Calculated properties

* Au2V (No. 63): r2SCAN meta-GGA V spin moment 2.22 Bohr magnetons